MnAl2Te4 [I-42m, tetragonal] | r2SCAN+rVV10 | mean vibrational wavenumber of the Mn sublattice: 158 1/cm | mean vibrational wavenumber of the Al sublattice: 275 1/cm | mean vibrational wavenumber of the Te sublattice: 102 1/cm
BaSr2TiO5 [Immm, orthorhombic] | r²SCAN | mean vibrational wavenumber of the Ba sublattice: 88 1/cm | mean vibrational wavenumber of the Sr sublattice: 157 1/cm | mean vibrational wavenumber of the Ti sublattice: 302 1/cm | mean vibrational wavenumber of the O sublattice: 357 1/cm
MgW2O6 [Pmn2_1, orthorhombic] | r2SCAN+U | mean vibrational wavenumber of the Mg sublattice: 278 1/cm | mean vibrational wavenumber of the W sublattice: 187 1/cm | mean vibrational wavenumber of the O sublattice: 445 1/cm
Mg30CdZnO32 [P4/mmm, tetragonal] | r²SCAN | mean vibrational wavenumber of the Mg sublattice: 346 1/cm | mean vibrational wavenumber of the Cd sublattice: 170 1/cm | mean vibrational wavenumber of the Zn sublattice: 184 1/cm | mean vibrational wavenumber of the O sublattice: 442 1/cm
Li2CeP2 [P-3m1, trigonal] | r²SCAN | mean vibrational wavenumber of the Li sublattice: 321 1/cm | mean vibrational wavenumber of the Ce sublattice: 125 1/cm | mean vibrational wavenumber of the P sublattice: 227 1/cm
Ni3PtO2(BO3)2 [C2/m, monoclinic] | r2SCAN+U | mean vibrational wavenumber of the Ni sublattice: 224 1/cm | mean vibrational wavenumber of the Pt sublattice: 212 1/cm | mean vibrational wavenumber of the B sublattice: 881 1/cm | mean vibrational wavenumber of the O sublattice: 528 1/cm
Ba2NiN2 [I4/mmm, tetragonal] | r²SCAN | mean vibrational wavenumber of the Ba sublattice: 92 1/cm | mean vibrational wavenumber of the Ni sublattice: 206 1/cm | mean vibrational wavenumber of the N sublattice: 368 1/cm
KFe(CO)3(CN)3 [R-3, rhombohedral] | r2SCAN+rVV10 | mean vibrational wavenumber of the K sublattice: 128 1/cm | mean vibrational wavenumber of the Fe sublattice: 374 1/cm | mean vibrational wavenumber of the C sublattice: 751 1/cm | mean vibrational wavenumber of the O sublattice: 457 1/cm | mean vibrational wavenumber of the N sublattice: 509 1/cm